compound  symmetry  case  functional  remark  top zone-centre optical mode [cm-1]
ScIrGa2  Cmcm  -  DFT (r2SCAN)  without LO-TO splitting  232
Sn2SeTe  Pmmn  -  DFT (PBEsol)  without LO-TO splitting  124
Zn4S3Te  R3m  -1.5% uniaxial strain along [0001]  PET-OMAD-S (machine-learned potential)  without LO-TO splitting  341
Ga1 P1 S2 Sc4  No. 10  -  DFT (PBEsol)  without LO-TO splitting  342
VMoP2  Imm2  -  DFT (PBEsol)  without LO-TO splitting  427
Ag1 Te1 Tl1  No. 62  -0.8% (001) biaxial strain  DFT (r2SCAN)  without LO-TO splitting  128
Pd3In  Pm-3m  +1.6% uniaxial strain along [110]  WC  without LO-TO splitting  208
C2 Hf1 N2 W3  No. 166  -  DFT (r2SCAN)  without LO-TO splitting  647
Al1 Au1 Cd2 Se4  No. 121  lattice fixed to that of AgCd2AlSe4  N12  without LO-TO splitting  337
Hg2 Mg1 Te3  No. 139  -  DFT (PBEsol)  without LO-TO splitting  172
Au1 Br2 I3 Rb6  No. 12  -  r2SCAN+rVV10  without LO-TO splitting  95
S4 Se1 Zn5  No. 160  -  SevenNet-l3i5 (machine-learned potential)  without LO-TO splitting  310
Ag2ZnSiS4  Pmn21  +2% biaxial strain in the (001) plane, other dimensions held  DFT (r2SCAN)  without LO-TO splitting  510
Be1 Hg3 Te4  No. 121  -  r2SCAN+rVV10  without LO-TO splitting  423
Ag1 Ga1 Zr6  No. 200  -  DFT (PBEsol)  without LO-TO splitting  246
Al2NP  P3m1  at 5 GPa  DFT (PBEsol)  without LO-TO splitting  668
BaCaTe4  P4/nbm  -  r2SCAN+rVV10  without LO-TO splitting  195
Ca1 Mg1 N2 Rh2  No. 123  -  PET-OMAD-S (machine-learned potential)  without LO-TO splitting  756
Al3 As1 P1 Sb1  No. 20  at 4.5 GPa  DFT (r2SCAN)  without LO-TO splitting  453
Ru5RhAl6  Cmmm  -  PET-OMat-S (machine-learned potential)  without LO-TO splitting  332
F6 Hf1 K1 Tl1  No. 149  -  DFT (r2SCAN)  without LO-TO splitting  574
Mn2PtB2  Cmmm  -  hybrid DFT (HSE06)  without LO-TO splitting  908
Ge3 Ni1 Pt2 Ti3  No. 156  -  DFT (PBEsol)  without LO-TO splitting  308
Cu1 Ni1 Y1 Zn1  No. 160  -  DFT (PBEsol)  without LO-TO splitting  248
C16H18Cs2N4O12V2  No. 2  -  r2SCAN+rVV10  without LO-TO splitting  3554
F1 Mg2 N1  No. 141  at 10 GPa  DFT (PBEsol)  without LO-TO splitting  636
Pb1 Se2 Sn1  No. 186  -  r2SCAN+rVV10  without LO-TO splitting  210
KCdSbCl6  P312  -1% biaxial strain in the (0001) plane  optPBE-vdW  without LO-TO splitting  242
Cd1 Mg1 Te3 Zn1  No. 44  -  PET-OMat-S (machine-learned potential)  without LO-TO splitting  264
Ba3 Cr2 O9 Sb1  No. 40  -  r2SCAN+U  has imaginary modes; without LO-TO splitting  762
C3 Nb1 Ti1 W1  No. 156  -  DFT (PBEsol)  without LO-TO splitting  713
YScCu2  P4/mmm  -  hybrid DFT (HSE06)  without LO-TO splitting  208